r²SCAN run on InAl2N3 [Imm2] finished: volume of the conventional unit cell = 142.9 Å³, number of atoms in the cell = 12
GGA-PBE run on PbGe [P63mc, #186] finished: unit cell volume (4 atoms) = 132.3 Å³, volume per atom = 33.09 Å³
TM run on MoCuNi2 [I4/mmm] finished: unit cell volume (Z = 2) = 94.64 Å³, volume per atom = 11.83 Å³
LDA run on Mg6Ga2N [Fm-3m, #225] finished: unit-cell volume = 618.2 Å³, number of atoms in the cell = 36
LDA run on HgGeSbBi [R3m, #160] finished: unit cell volume (hexagonal axes) = 389.3 Å³, number of formula units Z = 3
GGA-PBEsol run on LiNb13O33 [C2/m, #12] finished: volume of the unit cell (94 atoms) = 1314 Å³, volume per atom = 13.98 Å³
OFR2 run on AuSb [P63/mmc, #194] finished: unit cell volume (Z = 2) = 92.70 Å³
GGA-PBEsol run on BaLi2S2 [P-3m1, #164] finished: unit cell volume = 111.4 Å³, number of formula units Z = 1